DFT results

BaMgAl3 (I-4m2)
functional: MS-PBEl
cell volume V (Z = 2): 253.7 Å³
volume per atom: 25.37 Å³

NaSH (P2_1/m)
functional: DFT-r2SCAN
cell volume V (6 atoms): 101.9 Å³

Sr2MgCuZn2 (Ibam)
functional: DFT-r2SCAN
cell volume V: 628.8 Å³
number of atoms in the cell: 24

Cu28Be3Ge5 (P31m)
functional: DFT (LDA)
cell volume V (36 atoms): 402.1 Å³